Computed values

## Hf$_2$NiRh$_5$ (space group #55)
r2SCAN results
ε$_2$^inter(3 eV): 24
ε$_2$^inter(5 eV): 10

## Y$_3$Ag$_4$Ga$_4$ (space group #71)
r2SCAN results
ε$_2$^inter(0.5 eV): 69
ε$_2$^inter(0.75 eV): 47
ε$_2$^inter(1 eV): 32
ε$_2$^inter(1.25 eV): 24
ε$_2$^inter(1.5 eV): 17
ε$_2$^inter(2 eV): 11

## Sr$_2$MgPt$_4$Zn$_3$ (space group #115)
r2SCAN results
ε$_2$^inter(3 eV): 9.5
ε$_2$^inter(5 eV): 4.7

## Pd$_4$CuZn$_8$ (space group #25)
r2SCAN results
ε$_2$^inter(3 eV): 9.8
ε$_2$^inter(5 eV): 6.0

## W3B (space group Cmcm)
r2SCAN results
ε$_2$^inter(0.5 eV): 74
ε$_2$^inter(0.75 eV): 59
ε$_2$^inter(1 eV): 44
ε$_2$^inter(1.25 eV): 35
ε$_2$^inter(1.5 eV): 29
ε$_2$^inter(2 eV): 27

## ScAu$_8$ (space group #139)
r2SCAN results
ε$_2$^inter(3 eV): 14
ε$_2$^inter(5 eV): 6.2

## BaAuSe$_3$ (space group #11)
r2SCAN+rVV10 results
ε$_2$^inter(3 eV): 3.9
ε$_2$^inter(5 eV): 5.4

## PdZn$_{15}$ (space group #187)
r2SCAN results
ε$_2$^inter(3 eV): 17
ε$_2$^inter(5 eV): 3.2

## YIrGa$_4$ (space group #51)
r2SCAN results
ε$_2$^inter(0.5 eV): 12
ε$_2$^inter(0.75 eV): 18
ε$_2$^inter(1 eV): 24
ε$_2$^inter(1.25 eV): 29
ε$_2$^inter(1.5 eV): 34
ε$_2$^inter(2 eV): 31

## Y$_6$P$_2$SeS$_3$ (space group #12)
r2SCAN results
ε$_2$^inter(3 eV): 2.9
ε$_2$^inter(5 eV): 6.3

## ZrAgAuZn (space group #216)
r2SCAN results
ε$_2$^inter(3 eV): 7.7
ε$_2$^inter(5 eV): 15

## Sr$_2$PdAuP$_2$ (space group #187)
r2SCAN results
ε$_2$^inter(0.5 eV): 0.27
ε$_2$^inter(0.75 eV): 13
ε$_2$^inter(1 eV): 17
ε$_2$^inter(1.25 eV): 7.1
ε$_2$^inter(1.5 eV): 5.9
ε$_2$^inter(2 eV): 6.3